Simulation summary

- BiGdTe3 (space group R3m), temperature: 300: Boltzmann equation in PET-OMat, on a structure that the potential relaxed and DFT didn't (remark: without scattering by spins) lattice thermal conductivity along b at 300 K by the Boltzmann equation in a learned potential 2.26 W/(m K), lattice thermal conductivity along c at 300 K by the Boltzmann equation in a learned potential 0.48 W/(m K)
- AlO5SiTi (space group Pnma), temperature: 300: Boltzmann equation in PET-OMat, on a structure that the potential relaxed and DFT didn't (remark: without scattering by spins) lattice thermal conductivity along b at 300 K by the Boltzmann equation in a learned potential 6.73 W/(m K), lattice thermal conductivity along c at 300 K by the Boltzmann equation in a learned potential 8.72 W/(m K)
- monoclinic Gd2Mo3O12, temperature: 300: Boltzmann equation in PET-OMat, on a structure that the potential relaxed and DFT didn't (remark: without scattering by spins) lattice thermal conductivity along b at 300 K by the Boltzmann equation in a learned potential 1.73 W/(m K), lattice thermal conductivity along c at 300 K by the Boltzmann equation in a learned potential 1.88 W/(m K)
- Mg2Ni3O6 (space group C2), temperature: 300: Boltzmann equation in PET-OMat, on a structure that the potential relaxed and DFT didn't (remark: without scattering by spins) lattice thermal conductivity along b at 300 K by the Boltzmann equation in a learned potential 5.20 W/(m K)
- V8O (space group P42/mnm), temperature: 300: Boltzmann equation in PET-MAD, on a structure that the potential relaxed and DFT didn't (remark: without scattering by electrons; metallic, and in good metals electrons carry most of the heat; the lattice part leaves out scattering by electrons, so may be too high) lattice thermal conductivity along b at 300 K by the Boltzmann equation in a learned potential 20.87 W/(m K), lattice thermal conductivity along c at 300 K by the Boltzmann equation in a learned potential 32.23 W/(m K)